First-principles data

At the MACE-MPA-0 (machine-learned potential) level, spinel magnesium ferrite (remark: not the ground state) shows a cell volume of 636.8 Å³ and a number of formula units Z of 8.
According to PBE+U, Gd3Ni7B2 [P63/mmc] has a cell volume of 325.9 Å³ and a number of atoms in the cell of 24.
According to PBEsol, CoPb8 [P-62m] has a cell volume (9 atoms) of 246.8 Å³.
At the r2SCAN+rVV10 level, ordered Sn0.5Si0.5O2 [P2_1] shows a cell volume (72 atoms) of 870.5 Å³.
According to SevenNet-0 (machine-learned potential), InAl2GaO6 [Cm] has a cell volume of 226.2 Å³, a number of atoms in the cell of 20 and a volume per atom of 11.31 Å³.
At the r2SCAN level, KNO2 [P21/c] shows a cell volume of 281.7 Å³, a number of atoms in the cell of 16 and a volume per atom of 17.61 Å³.
According to r2SCAN, SrMn7O12 [Im-3] has a cell volume (Z = 2) of 404.4 Å³.
According to PET-OMAD-S (machine-learned potential), PbSnHf2O6 [P4/mmm] has a cell volume of 138.0 Å³ and a number of atoms in the cell of 10.
At the r2SCAN+SOC level, Na2LiNb3Rh3In3 [Imm2] shows a cell volume (24 atoms) of 398.5 Å³ and a volume per atom of 16.60 Å³.
At the LAK level, LaYAl2O6 [R32] shows a cell volume (hexagonal axes) of 322.4 Å³ and a number of atoms in the cell of 30.
At the HSE06 level, Y3AgCuAuTe6 [P3m1] shows a cell volume of 373.4 Å³, a number of formula units Z of 1 and a volume per atom of 31.12 Å³.
According to r2SCAN, PaN2 [P1] has a cell volume (18 atoms) of 240.8 Å³.